Simulation summary

KY(CN2)2 (Pbcn)
functional: r2SCAN shifted to the HSE06 gap
onset of direct absorption at 1 per μm: 5.20 eV
theoretical onset above band gap: 0.10 eV
onset of direct absorption at 10 per μm: 5.29 eV
direct absorption at 589 nm: 0.00 per μm
efficiency of an ideal solar cell 0.5 μm thick by direct absorption: 0.0 %